Simulation summary

Task: estimate the HSE06 hybrid DFT result for CaPb2B2Se6 (space group #12).
Answer: cell volume (Z = 2) 611.6 Å³ and volume per atom 27.80 Å³

Task: estimate the r²SCAN+D3(BJ)-ATM result for Sb2OSTe (space group #12).
Answer: cell volume 500.5 Å³ and number of atoms in the cell 20

Task: estimate the DFT-LDA result for CdGeP2 (space group R3m).
Answer: cell volume (hexagonal axes) 266.8 Å³ and number of formula units Z 3

Q: What does PET-OMAD-S (machine-learned potential) give for In4PBi2Sb (space group #115)?
A: The cell volume is 268.5 Å³ and the number of atoms in the cell is 8.

Task: estimate the r2SCAN meta-GGA result for TcTiSi (space group #62).
Answer: cell volume (12 atoms) 173.3 Å³ and volume per atom 14.44 Å³

Q: What does r2SCAN meta-GGA give for GaCo4Hf3 (space group #123) (remark: doubtful)?
A: The cell volume is 118.3 Å³ and the number of formula units Z is 1.

Q: What does r2SCAN meta-GGA give for MnV2H6 (space group #139)?
A: The cell volume (18 atoms) is 121.1 Å³.

Q: What does DFT-LDA give for AlCuSe2 (space group #160)?
A: The cell volume (hexagonal axes, Z = 3) is 256.8 Å³.

Task: estimate the MS-B86bl result for ZrHfPbBaO6 (space group #8).
Answer: cell volume 296.8 Å³ and number of atoms in the cell 20

Q: What does r²SCAN+rVV10 give for Na2CaO4 (space group #12)?
A: The cell volume (14 atoms) is 173.2 Å³.

Q: What does rev-vdW-DF2 give for alpha-NaSbS2?
A: The cell volume (Z = 4) is 380.3 Å³ and the volume per atom is 23.77 Å³.

Task: estimate the r2SCAN meta-GGA result for Al3Sr (space group #194).
Answer: cell volume 527.3 Å³ and number of formula units Z 6

Q: What does DFT (PBEsol) give for In5Ag4 (space group #12)?
A: The cell volume (18 atoms) is 385.4 Å³.

Q: What does DFT (PBE) give for InCa2 (space group #62)?
A: The cell volume is 389.3 Å³ and the number of atoms in the cell is 12.

Task: estimate the DFT (PBE) result for beta-Ge3N4 (space group P63/m).
Answer: cell volume 180.0 Å³ and number of atoms in the cell 14

Q: What does PET-OMAD-S (machine-learned potential) give for Al4As3Sb (space group #160)?
A: The cell volume (hexagonal axes) is 584.6 Å³, the number of atoms in the cell is 24 and the volume per atom is 24.36 Å³.

Task: estimate the r²SCAN+rVV10 result for BaPu4S8 (space group C2/m).
Answer: cell volume (26 atoms) 832.3 Å³

Q: What does r2SCAN meta-GGA give for Pd2Sr3O5 (space group #71)?
A: The cell volume (20 atoms) is 293.8 Å³ and the volume per atom is 14.69 Å³.

Task: estimate the TM result for Sr2AsI (space group #166).
Answer: cell volume (hexagonal axes) 422.3 Å³, number of atoms in the cell 12 and volume per atom 35.19 Å³

Q: What does r²SCAN+SOC give for TiBaP2 (space group #166)?
A: The cell volume (hexagonal axes, Z = 3) is 273.4 Å³ and the volume per atom is 22.78 Å³.

Task: estimate the r2SCAN meta-GGA result for Co8ThLuB2 (space group #65).
Answer: cell volume (24 atoms) 294.7 Å³

Q: What does vdW-DF give for MgVPO2F8 (space group Cm)?
A: The cell volume (26 atoms) is 362.6 Å³ and the volume per atom is 13.94 Å³.

Task: estimate the DFT (PBEsol) result for FeVSb (space group #216).
Answer: cell volume (12 atoms) 187.2 Å³

Task: estimate the r²SCAN+rVV10 result for Li2ThN2 (space group P-3m1).
Answer: cell volume 64.50 Å³, number of atoms in the cell 5 and volume per atom 12.90 Å³